r2SCAN gives ZrY₃ (P6̄m2, hexagonal) a magnetic moment per atom of 0.00 μ_B/atom. r2SCAN+rVV10 with HSE06 band edges gives Os(0001) on top of Ti-ended PbTiO₃(100) a Schottky barrier to the conduction band of 0.618 eV. r2SCAN gives Al₂AgMgSc₄ (R3̄m, rhombohedral) a 3d-projected electron count per Sc site in the occupied bands of 1.9, an EF-referenced center of mass of the occupied Sc 3d partial DOS of -1.56 eV, a 4d-projected electron count per Ag site in the occupied bands of 9.7, an EF-referenced center of mass of the occupied Ag 4d partial DOS of -5.37 eV, a 3p-projected electron count per Al site in the occupied bands of 3.0 and an EF-referenced center of mass of the occupied Al 3p partial DOS of -2.12 eV. MACE-MPA-0 (machine-learned potential) gives CdZnGeSe4 (I-4) a V/N of 26.8 Å³/atom. r2SCAN predicts that a (001)-oriented surface of InMgCa₃ (Cmcm, orthorhombic) (InMgCa3-terminated, with InMgCa3 beneath) has an E_surf of 0.62 J/m2. SCAN gives Ru₂MoNb₃ (P4/mmm, tetragonal) an E_form of -0.24 eV/atom. r2SCAN predicts that Cu₃Ho₂RbS₅ (Cmcm, orthorhombic) has a C44 of 26.2 GPa, a C55 of 31.8 GPa and a C66 of 37.5 GPa. r2SCAN predicts that a self-localized hole in Mg₃BO₃F₃ (P6₃/m, hexagonal) has a self-trapping energy EST of 1.33 eV, a level energy relative to the VBM (E − E_VBM) of 3.00 eV and a distortion energy E_dist of 1.67 eV.